DFT results

We ran r²SCAN on a neutral P-site vacancy (V_P) in LaP5 (space group P21/m) (Wyckoff position 2e at (0.56, 0.25, 0.34), P-rich limit) and found that its energy of formation is 1.23 eV.
When AgLaCa2F8 (space group I4/mmm) is calculated with r²SCAN, the net magnetization is 0.00 μB/atom.
We ran r2SCAN+U on MoTi2Sr3O9 (space group C2/m) and found that its 3d-projected electron count per Ti site in the occupied bands is 2.0, its Ti 3d-band center vs. VBM (occupied states) is -4.70 eV, its 4d-projected electron count per Mo site in the occupied bands is 3.8, its Mo 4d-band center vs. VBM (occupied states) is -4.26 eV, its 2p-projected electron count per O site in the occupied bands is 5.1 and its O 2p-band center vs. VBM (occupied states) is -3.77 eV.
We ran r²SCAN on Ru2NiScB (space group P4/mmm) and found that its plasma frequency is 4.12 eV, its RMS Fermi velocity is 3.78 ×10⁵ m/s, its λ × ρ0 is 12.7 ×10⁻¹⁶ Ω m², its ħω_p,min is 2.60 eV, its highest plasma frequency ωp in any direction is 4.69 eV and its ρ × λ (best axis) is 10.1 ×10⁻¹⁶ Ω m².
When a N interstitial (N_i) in MgCN2 (space group P63/mmc) is calculated with DD-RSH-CAM (remark: further charges may be stable), the transition level ε(0/+1) measured from the VBM is 1.30 eV, the transition level ε(0/+1) measured down from the CBM is 5.32 eV, the transition level ε(-1/0) measured from the VBM is 3.54 eV, the transition level ε(-1/0) measured down from the CBM is 3.07 eV, the transition level ε(-3/-1) measured from the VBM is 4.88 eV and the transition level ε(-3/-1) measured down from the CBM is 1.74 eV.
We ran LDA on neutral As on the P site (As_P) (next to 3 Al and 1 In) in Al3In5P3As5 (space group Pm) (32-atom supercell, elemental reference states) (remark: doubtful: it includes the strain energy of another functional's geometry) and found that its energy of formation is 0.03 eV.
When FeSnF4 (space group P21/c) is calculated with r2SCAN+U, the mean Fe spin magnetic moment including the spin polarization it induces is 4 Bohr magnetons.
When IrTiCrO6 (space group P42nm) is calculated with r2SCAN+U, the depth of the opposite-spin VBM below the overall VBM is 0.08 eV and the CBM offset between the two spin channels is 1.55 eV.
When GaSiO3 (space group P-31m) is calculated with BEEF-vdW, the electron effective mass is 0.38 m_e.
When V4Ag2SrO12 (space group P4/nbm) is calculated with r²SCAN, the electric field gradient Vzz at Ag is 4.18 ×10²¹ V/m², the EFG asymmetry parameter η at the Ag site is 0.29, the electric field gradient Vzz at Sr is 4.14 ×10²¹ V/m², the EFG asymmetry parameter η at the Sr site is 0.00, the absolute value of the nuclear quadrupole coupling constant of strontium is 30.5 MHz and the max. NQR freq. (Sr) is 5.09 MHz.
We ran r²SCAN on Zr2NbSe4 (space group C2/m) and found that its worst-axis ρ0λ is 56.1 ×10⁻¹⁶ Ω m².
We ran r²SCAN on CuSrSi2 (space group P21/m) and found that its bulk modulus is 76 GPa.
We ran r²SCAN on Ga8FeSc2 (space group P4/mmm) and found that its plasma frequency is 3.53 eV, its RMS Fermi velocity is 4.97 ×10⁵ m/s, its λ × ρ0 is 21.5 ×10⁻¹⁶ Ω m², its ħω_p,min is 3.50 eV, its highest plasma frequency ωp in any direction is 3.57 eV and its ρ × λ (best axis) is 20.9 ×10⁻¹⁶ Ω m².
When RhBa2O3F (space group P4/nmm) (temp. 300 K) is calculated with r²SCAN, the lattice thermal conductivity along the a axis is 4.0 W/(m·K), the b-axis lattice thermal conductivity is 4.0 W/(m·K) and the κL,c is 1.2 W/(m·K).
We ran HSE on the (0001) surface of MnFe3 (space group P63/mmc) (9.7 Å film) and found that its theoretical energy band gap is 0.00 eV.
When ZrCaTeO6 (space group P312) is calculated with r²SCAN, the NN Te–O separation is 1.93 Å, the NN Zr–O separation is 2.10 Å and the NN Ca–O separation is 2.42 Å.
We ran r²SCAN on In3MgBa2 (space group Cm) (under biaxial strain of -1.5% in the (001) plane) and found that its maximum distance from Ba to its first-shell neighbors is 4.457 Å and its out-of-plane strain normal to (001) is 0.908 %.
When VTeI (space group P21/m) is calculated with r2SCAN+rVV10, the E above hull is 58 meV/atom, the cohesive energy (E_coh) is 3.61 eV/atom, the calculated density is 5.81 g/cm³ and the SOC-corrected formation energy is -0.630 eV/atom.
We ran r2SCAN+rVV10 on kermesite (Sb2OS2) (space group P-1) and found that its bulk modulus is 25 GPa.
When Rb2SeOF4 (space group Cmcm) is calculated with r²SCAN, the pressure coefficient of the band gap dE_g/dP is 44.6 meV/GPa, the theoretical derivative of the band gap with respect to ln V is -1.12 eV, the theoretical V(∂Eg^dir/∂V) is -1.06 eV and the incompressibility K is 25.0 GPa.
When PdCuBa4Si6 (space group Fmm2) is calculated with HSE, the formation energy per atom is -0.55 eV/atom.
We ran r2SCAN with HSE06 band edges on As replacing S (As_S) in Ga2BiS4 (space group P4/nnc) (under the most favorable growth conditions for the defect) and found that its formation energy E_f of the defect with charge +1 for a Fermi level at the top of the valence band is 0.71 eV, its formation energy E_f of the defect with charge 0 for a Fermi level at the top of the valence band is 1.35 eV and its formation energy E_f of the defect with charge -1 for a Fermi level at the top of the valence band is 2.30 eV.
We ran GGA-PBEsol on Fe4PdCo2 (space group I4mm) (under biaxial strain of +1.6% in the (110) plane) and found that its near-Fermi-level density of states (DOS, window half-width ≈ 0.2 eV) is 0.710 states/eV per atom, its spin polarisation of the electronic states near the Fermi level is -36.53 %, its largest on-site spin moment is 2.821 Bohr magnetons, its elastic strain energy is 6.048 meV/atom and its mean biaxial stress (tension positive) is 5.130 GPa.
When ZnBa2O3 (space group C2/c) is calculated with r²SCAN, the percent a-axis strain at 1% volumetric strain is 0.52, the axial strain εb (%) at a volume strain of 1% is 0.29 and the percent change in lattice parameter c per 1% change in volume is 0.18.